crystal  space group  theory  remark  result
Mo5 Ta6 W1  Immm  PET-OMAD-S (machine-learned potential)  -  unit-cell volume (24 atoms) 392.4 Å³
Be4 Se3 Te1  Pmn2$_1$  HSEsol  -  unit cell volume 287.7 Å³; number of formula units Z 2
At3 K1 Rb2  P$\bar{3}$m1  r2SCAN  -  cell volume V (Z = 1) 313.6 Å³
Al2 In1 N6 Sc3  P3m1  PET-OMAD-S (machine-learned potential)  -  conventional cell volume 157.7 Å³; number of atoms in the cell 12
Al2 As2 B1 P1  P3m1  r2SCAN  -  cell volume 114.8 Å³; number of formula units Z 1; volume per atom 19.13 Å³
silver indium diselenide  Ama2  MACE-MPA-0 (machine-learned potential)  -  volume of the unit cell (Z = 8) 933.0 Å³
Ga1 Ge1 Na1  P6$_3$/mmc  SevenNet-0+D3(BJ) (machine-learned potential)  doubtful: it relaxed to a cell whose proportions differ from the given one's by over 8%  conventional cell volume (Z = 2) 131.8 Å³; volume per atom 21.97 Å³
Al3 Cu1 Rh2  P4/mmm  PET-OMAD-S (machine-learned potential)  -  unit-cell volume (Z = 1) 78.18 Å³